Simulation summary

## monoclinic Ba₂Pt₂Al (space group C2/c)
r²SCAN results
magnetic moment per atom: 0.00 μB/atom